PdPt14Sb (space group Cmmm) | DFT-r2SCAN | mean Bader basin volume (Pd) 14.2 Å³ | mean Bader basin volume (Pt) 15.9 Å³ | mean Bader basin volume (Sb) 14.7 Å³
V₃SiC (space group #62) | DFT-r2SCAN | mean Bader basin volume (V) 9.7 Å³ | mean Bader basin volume (Si) 17.3 Å³ | mean Bader basin volume (C) 10.4 Å³